Al1 As5 Ga1 In3 (space group Cm, #8) / LDA / unit cell volume: 506.5 Å³ / number of formula units Z: 2
S1 Se1 Zn2 (space group P3m1, #156) / SevenNet-0 (machine-learned potential) / unit cell volume: 87.67 Å³ / number of atoms in the cell: 4
Pt2 Si2 Sr1 (space group P4/nmm, #129) / r²SCAN / conventional cell volume: 183.3 Å³ / number of atoms in the cell: 10
As4 Zr3 (space group I-43d, #220) / mBEEF / conventional cell volume: 532.0 Å³ / number of formula units Z: 4